Simulation summary

compound	symmetry	theory	remark	result
orthorhombic Mg6SbPN2	#44	r²SCAN	-	total magnetic moment 0.00 μB per formula unit
orthorhombic Mg3ZrO5	#51	r²SCAN	-	total spin moment 0.00 μB per formula unit
Co3In2B2	Cmmm	PBEsol	-	net moment per formula unit 0.16 μB
MnTe2	Pa-3	rev-vdW-DF2	other calculations of this phase find no net moment	total magnetic moment per formula unit 3.10 μB
monoclinic GdSiO	#12	HSE06	-	net moment 0.00 μB/formula unit
orthorhombic W5Co	#65	PBEsol	another spin order may be lower	magnetic moment 1.55 μB per formula unit
hexagonal GdYAl6	#187	r²SCAN	-	total spin moment per formula unit 0.00 μB
monoclinic Y3ZnGe3	#12	r²SCAN	-	magnetic moment per formula unit 0.37 μB
monoclinic CaEu2OsO6	#14	r²SCAN	-	total magnetic moment 10.0 μB/formula unit
rhombohedral Li2NiMn3O8	#166	r²SCAN	-	total magnetic moment per formula unit 0.00 μB
tetragonal CuAg2P	#139	r2SCAN+rVV10	-	magnetic moment 0.00 μB per formula unit
hexagonal ScMn6GaSn5	#187	r²SCAN	the magnetic order is undecided	net magnetic moment 0.00 μB/formula unit